{"compound": "alpha-FeP4", "space_group": "P21/c", "method": "PBE+U", "cell volume (30 atoms) [Å³]": 442.2}
{"compound": "Ga1 Ni4 Ta1", "space_group": "C2/m, #12", "method": "MACE-MPA-0 (machine-learned potential)", "unit cell volume [Å³]": 149.9, "number of atoms in the cell": 12}
{"compound": "FeAlGe", "space_group": "Pnma", "method": "PBEsol", "conventional cell volume [Å³]": 155.1, "number of atoms in the cell": 12}
{"compound": "Ge1 Si3", "space_group": "P-4m2, #115", "method": "GFN1-xTB (tight binding)", "volume of the unit cell [Å³]": 90.21, "number of formula units Z": 1}
{"compound": "ordered Si0.125Ge0.875", "space_group": "P-4m2, #115", "method": "PBEsol", "volume of the conventional unit cell (8 atoms) [Å³]": 180.5}
{"compound": "Bi1 Cs3 Ge8", "space_group": "Imm2, #44", "method": "r²SCANh", "unit cell volume [Å³]": 952.3, "number of atoms in the cell": 24}
{"compound": "Mg2 S5 Zn3", "space_group": "I-4m2, #119", "method": "PBEsol", "unit-cell volume [Å³]": 410.1, "number of formula units Z": 2}
{"compound": "CaN2", "space_group": "I4/mmm", "method": "r²SCAN", "conventional cell volume (6 atoms) [Å³]": 76.42}
{"compound": "Sc2MoO6", "space_group": "P42/mnm", "method": "r²SCAN+D3(BJ)-ATM", "unit cell volume [Å³]": 209.2, "number of formula units Z": 2}
{"compound": "Cr1 Hf2 N4 Ti1", "space_group": "Cmmm, #65", "method": "PBEsol", "volume of the unit cell (16 atoms) [Å³]": 164.8, "volume per atom [Å³]": 10.30}
{"compound": "ordered BeSiP0.5As1.5", "space_group": "C2, #5", "method": "PET-OMat-S (machine-learned potential)", "unit cell volume [Å³]": 299.1, "number of atoms in the cell": 16}
{"compound": "RhSbSe3", "space_group": "Pnma", "method": "vdW-DF3-opt2", "unit-cell volume [Å³]": 450.8, "number of atoms in the cell": 20}
{"compound": "YZrIrO6", "space_group": "P321", "method": "r²SCAN", "cell volume V (Z = 3) [Å³]": 342.4, "volume per atom [Å³]": 12.68}
{"compound": "F6 Mn1 Re1", "space_group": "R-3, #148", "method": "r²SCAN+U", "unit cell volume (hexagonal axes) [Å³]": 339.1, "number of formula units Z": 3, "volume per atom [Å³]": 14.13}
{"compound": "Ge2 Rh2 U1", "space_group": "I4/mmm, #139", "method": "LDA", "volume of the unit cell [Å³]": 164.5, "number of atoms in the cell": 10}
{"compound": "Ag4Ge", "space_group": "P4/nbm", "method": "PET-OMAD-S (machine-learned potential)", "cell volume (Z = 2) [Å³]": 175.9}
{"compound": "Co3 Hf2 Ni4", "space_group": "Fmmm, #69", "method": "r²SCAN", "conventional cell volume [Å³]": 453.2, "number of formula units Z": 4}
{"compound": "ScN", "space_group": "P42/mnm", "method": "MACE-MPA-0 (machine-learned potential)", "conventional cell volume (8 atoms) [Å³]": 118.4}
{"compound": "Al1 Cu1 S1 Se1", "space_group": "P-4, #81", "method": "PET-MAD-S 1.6 (machine-learned potential)", "unit-cell volume (16 atoms) [Å³]": 318.7}
{"compound": "Bi1 Na1 Ni7", "space_group": "P4/nmm, #129", "method": "r²SCAN+rVV10", "unit cell volume [Å³]": 268.2, "number of formula units Z": 2}
{"compound": "Mg1 O6 Pb1 Sn2", "space_group": "R3, #146", "method": "PBE", "unit-cell volume (hexagonal axes, 30 atoms) [Å³]": 400.4}
{"compound": "O5 Sn1 V2", "space_group": "C2/c, #15", "method": "r²SCAN+U", "volume of the unit cell [Å³]": 347.2, "number of atoms in the cell": 32}
{"compound": "C1 Sc2 Zn1", "space_group": "P63/mmc, #194", "method": "r²SCAN", "unit cell volume (Z = 2) [Å³]": 138.3}
{"compound": "Ba2 Cd1 Sb2", "space_group": "Cmc21, #36", "method": "r²SCAN", "unit cell volume [Å³]": 770.7, "number of formula units Z": 4, "volume per atom [Å³]": 38.54}
{"compound": "Ag2 Rh5", "space_group": "I4/mmm, #139", "method": "PET-OMat-S (machine-learned potential)", "volume of the conventional unit cell [Å³]": 210.9, "number of atoms in the cell": 14}
{"compound": "S4 Sb1 Sc8 Ta1", "space_group": "Amm2, #38", "method": "HSE06", "volume of the unit cell [Å³]": 579.1, "number of atoms in the cell": 28}
{"compound": "Ga3 Rh1 Ru2", "space_group": "P4/mmm, #123", "method": "r²SCAN", "unit cell volume (6 atoms) [Å³]": 80.82, "volume per atom [Å³]": 13.47}
{"compound": "CoNi2Cu", "space_group": "P2/m", "method": "EAM (force field)", "volume of the unit cell [Å³]": 44.67, "number of atoms in the cell": 4, "volume per atom [Å³]": 11.17}
{"compound": "Cs1 Na1 O4 P1 Tl1", "space_group": "I-4, #82", "method": "WC", "unit cell volume (16 atoms) [Å³]": 277.7}
{"compound": "S3 Se1 Sn2", "space_group": "P-3m1, #164", "method": "PBE+D3(BJ)", "remark": "doubtful: it relaxed to a cell whose proportions differ from the given one's by over 8%", "volume of the conventional unit cell [Å³]": 265.9, "number of formula units Z": 2, "volume per atom [Å³]": 22.16}
{"compound": "Ba1 Br1 La1 S2", "space_group": "P4/nmm, #129", "method": "r²SCAN", "unit-cell volume [Å³]": 301.8, "number of formula units Z": 2}
{"compound": "SrAg4As2", "space_group": "R-3m", "method": "revPBE", "cell volume V (hexagonal axes, Z = 3) [Å³]": 470.8}